Calculated properties

At the SevenNet-l3i5+D3(BJ) (machine-learned potential) level, Hf2ZrSnS8 in C2/m, #12 shows a conventional cell volume (48 atoms) of 1056 Å³.
According to r²SCAN, Li2PdGa in F-43m, #216 has a conventional cell volume (Z = 4) of 221.0 Å³ and a volume per atom of 13.81 Å³.
At the GGA-PBEsol level, As2TeO6 in Cmce, #64 shows a conventional cell volume of 497.6 Å³ and a number of formula units Z of 4.
According to r²SCAN, LiCoPdF6 in Pnn2, #34 has a conventional cell volume (18 atoms) of 202.5 Å³.